First-principles data

Calculations on TaW5Mo6 [Immm] with DFT-r2SCAN yield an E above hull of 0.0 meV atom⁻¹, a cohesive energy of the solid of 6.86 eV atom⁻¹, a density of states at the Fermi level of 0.43 per eV per atom, a band value of the electronic specific heat coefficient of 12.2 mJ/(mol K²), a density ρ of 14.59 g/cm3 and an E_form (SOC) of -0.055 eV atom⁻¹.